EuSe₂ in I4/mcm was studied in optB86b-vdW (remark: in its own antiferromagnetic order), where its magnetic moment equals 0.00 μB/formula unit.
Within r2SCAN+rVV10, NiSi₂S₅ in Pmma is found to have a magnetic moment of 0.00 μB/formula unit.
MoAu₅ in Cmmm was studied in BEEF-vdW (remark: not the ground state), where its magnetic moment equals 2.85 μB/formula unit.
Within r2SCANh, La₂Nb₂N₅Cl in Imm2 is found to have a magnetic moment of 0.00 μB/formula unit.